When HfNb₂TiC₄ [R3m] is calculated with PBEsol, the unit-cell volume (hexagonal axes) is 264.9 Å³, the number of formula units Z is 3 and the volume per atom is 11.04 Å³.

We ran r2SCAN on BaSrIr₂Ge₆ [Amm2] and found that its unit-cell volume is 415.5 Å³, its number of atoms in the cell is 20 and its volume per atom is 20.78 Å³.